| crystal | space group | functional | remark | Seebeck coefficient at zero doping and T = 600 K [μV/K] | Seebeck coefficient at zero doping and T = 900 K [μV/K] |
|---|---|---|---|---|---|
| InAsSe3 | Cmc2_1 | r²SCAN+SOC | The undoped crystal's own electrons and holes change the coefficient by 10 μV/K or more up to 10¹⁸ per cm³ at 900 K, and the second set's often at heavier doping and lower temperature too. Those values hang on the gap, and on giving electrons and holes the same relaxation time. r2SCAN usually makes a gap too narrow. HSE06 gives these bands a gap of 1.12 eV | -293 | -212 |